Simulation summary

## Ca₂InNSr in No. 123
r2SCAN+rVV10 results
volume-normalized absorption cross section of a small nanosphere in water (400–700 nm): 17 μm²/μm³
volume-normalized absorption cross section of a small nanosphere in water (700–1350 nm): 14 μm²/μm³

## ZnF₂(100) deposited on CuBSe₂(101)
r2SCAN+rVV10 results
ideal work of separation: 0.434 J/m^2
shortest interatomic distance across the interface: 2.04 angstrom
interface dipole: 0.800 eV

## NiRuSnZn in No. 216
r²SCAN results
avg. Bader charge (Ni): -0.19 e
avg. Bader charge (Ru): -0.72 e
avg. Bader charge (Zn): 0.38 e
avg. Bader charge (Sn): 0.53 e

## AlPt₅Sc₆ in No. 10
r²SCAN results
remark: metallic, and in good metals electrons carry most of the heat
bulk/shear modulus ratio: 3.48
speed of sound (longitudinal): 4.26 km/s
transverse wave speed cT: 1.94 km/s
vm: 2.19 km/s
characteristic Debye temperature Θ: 249 K
minimum lattice thermal conductivity κ_min: 0.66 W/mK

## gamma-indium monoselenide in No. 160, substitutional Sb impurity at the Se site, 3a site, fractional coordinates 0, 0, 0.28, growth limit where the defect forms most readily
r2SCAN+rVV10 with HSE06 band edges results
defect formation energy ΔHD,q (q = 0, EF = EV): 1.35 eV
defect formation energy ΔHD,q (q = -1, EF = EV): 1.51 eV

## AlV in No. 8
HSE results
N(E) within ~0.2 eV of EF: 0.498 states/eV per atom

## V₂AlC(0001) deposited on Ar(100)
r2SCAN+rVV10 results
shortest interatomic distance across the interface: 3.96 angstrom
interface dipole: 0.20 eV

## ScPt5 in C2/m
r²SCAN results
reflectivity at 450 nm: 58 %
reflectivity at 550 nm: 59 %
reflectivity at 633 nm: 60 %
reflectivity at 650 nm: 61 %

## Ag2GaBSe4 in I-4, Ga on Ag's site, site 2a at 0 0 0, in the growth that favours it most
r2SCAN with HSE06 band edges results
remark: further charges may be stable
defect formation energy ΔHD,q (q = +2, EF = EV): 0.48 eV
defect formation energy ΔHD,q (q = +1, EF = EV): 1.52 eV
defect formation energy ΔHD,q (q = 0, EF = EV): 2.66 eV

## Cl₂O₆P₂Zr in No. 164
SevenNet-0+D3(BJ) (machine-learned potential) results
elastic stiffness coefficient c44: 26.43 GPa
Poisson's ratio (Voigt–Reuss–Hill average): 0.186

## Ag2Mn2GeS6 in C2/m
r²SCAN results
E_f: -0.53 eV atom⁻¹

## calcium zirconate (CaZrO₃) in No. 63, hole carriers
r2SCAN with spin–orbit coupling results
S (900 K, doping 1e+18 cm⁻³): 882 μV/K
S (900 K, doping 1e+19 cm⁻³): 684 μV/K
S (900 K, doping 1e+20 cm⁻³): 486 μV/K
S (900 K, doping 1e+21 cm⁻³): 290 μV/K

## Ba₃Bi₂O₁₆P₄ in No. 15, O vacancy, Wyckoff site 8f, x = 0.07, y = 0.32, z = 0.4, optimal growth conditions for forming this defect
r2SCAN with HSE06 band edges results
remark: further charges may be stable
defect formation enthalpy with the Fermi energy at midgap: 1.47 eV

## MnTaS4 in C2/m
r2SCAN+rVV10 results
plasma frequency ωp: 2.40 eV
√⟨v_F²⟩: 3.90 ×10⁵ m/s
electrical resistivity times electron MFP: 35.4 ×10⁻¹⁶ Ω m²
smallest intraband plasma frequency: 1.19 eV
largest principal plasma frequency: 3.25 eV
resistivity scaling figure of merit ρλ for the best axis: 20.0 ×10⁻¹⁶ Ω m²

## GaSbZr₆ in No. 200, at the lattice parameters of Ta₆GaSb
HISS results
calculated bandgap: 0.00 eV

## ScTe₂ in No. 71
Boltzmann equation in r2SCAN+rVV10 results
remark: without scattering by electrons; metallic, and in good metals electrons carry most of the heat; the lattice part leaves out scattering by electrons, so may be too high
r²SCAN Wiedemann-Franz electronic thermal conductivity κel at 300 K: 18.00 W/mK
maximum-to-minimum directional phonon thermal conductivity ratio at 300 K from vdW-corrected r²SCAN: 1.27
smallest principal value of the lattice thermal conductivity tensor at 300 K from r²SCAN with van der Waals interactions: 2.51 W/mK
average lattice thermal conductivity at 300 K from the Boltzmann transport equation with r2SCAN: 2.75 W/mK

## CuYZn₆ in No. 166
r²SCAN results
avg. Bader charge (Y): 1.64 e
avg. Bader charge (Cu): -0.28 e
avg. Bader charge (Zn): -0.23 e

## Sr3AlPO3 in P63/mmc
SevenNet-0 (machine-learned potential) results
frequency of the lowest Γ-point optical mode (negative values denote imaginary frequencies): -135.1 cm⁻¹

## Ni₅Sr₂Zn₅ in No. 47
r²SCAN results
width of the photon-energy range with hyperbolic dispersion: 0.00 eV
absorptive part ε2 of the interband dielectric function averaged from 800 to 2500 nm: 35

## NdPO₄(001) deposited on LuVO₄(100)
r2SCAN+rVV10 results
ideal work of separation: 1.49 J/m^2
shortest interatomic distance across the interface: 2.23 angstrom
interface dipole: -0.38 eV

## Rb3Sc3SnSe8 in R-3m
r2SCAN+rVV10 results
first-neighbor distance r(Sc–Se): 2.72 angstrom
first-neighbor distance r(Sn–Se): 2.73 angstrom
first-neighbor distance r(Rb–Se): 3.38 angstrom

## Be₄PoTe₃ in No. 215
HSE06+D3 results
calculated Eg (direct): 2.05 eV
calculated band gap in the presence of spin-orbit coupling: 1.56 eV
calculated density: 5.98 g/cm3

## α-cadmium diphosphide
r²SCAN results
energy offset between the first and second valence bands: 0.15 eV

## SrCa4P8 in C2/m
r2SCAN shifted to the HSE06 gap results
refractive index extrapolated to infinite wavelength: 2.86
ε_inf: 8.18
RI at 589 nm: 3.37
birefringence Δn at long wavelengths: 0.154
birefringence at a wavelength of 589 nm: 0.281
direct optical absorption onset E_onset at 1 μm⁻¹: 2.19 eV

## FeV₃Zr₂ in No. 166
r²SCAN results
calculated bandgap: 0.00 eV

## CuInO₈W₂ in No. 15, Cu vacancy
r2SCAN with HSE06 band edges results
(0/-1) defect level above the top of the valence band: 0.09 eV

## BiHgMg₂Na₇O₁₂Te in No. 3
r²SCAN results
net magnetization: 0.00 μB per atom

## Li2CuBiS4 in I-42m
r²SCAN results
average volume per atom: 21.4 Å3/atom

## CCo₂PSc in No. 63
r²SCAN results
remark: metallic, and in good metals electrons carry most of the heat
bulk/shear modulus ratio: 2.15
speed of sound (longitudinal): 7.45 km/s
transverse wave speed cT: 3.99 km/s
vm: 4.45 km/s
characteristic Debye temperature Θ: 587 K
minimum lattice thermal conductivity κ_min: 1.7 W/mK

## Na₃Sm₂TbTe₆ in No. 12
r2SCAN+rVV10 results
average volume per atom: 31.8 Å3/atom

## GeNiO₃ in No. 155
GGA-PBEsol results
VRH shear modulus G: 100.0 GPa
Hill Young's modulus EH: 260.1 GPa
elastic stiffness coefficient c11: 361.6 GPa
elastic stiffness coefficient c12: 161.8 GPa
elastic stiffness coefficient c13: 141.6 GPa
elastic stiffness coefficient c33: 343.6 GPa

## Cr₂MnV₂ in No. 63
r²SCAN results
N(EF): 0.50 per eV per atom